{"compound": "LiSiNO", "space_group": "Pmmn, orthorhombic", "method": "GGA-PBEsol", "calculated smallest direct gap [eV]": 4.018}
{"compound": "CuAsO₂", "space_group": "P1̄, triclinic", "method": "r2SCAN+rVV10", "hole mass (at 23° from [110]) [m_e]": 0.49, "hole mass (at 14° from [10−1]) [m_e]": 2.5, "hole mass (at 9° from [1−11]) [m_e]": 22}